Calculated properties

Task: estimate the DFT (PBEsol) result for ordered In0.6Ga0.4P0.8Sb0.2 in R3m ((0001)-plane biaxial strain: -0.8%).
Answer: lowest optical phonon at the zone centre (negative if imaginary) 25.95 cm⁻¹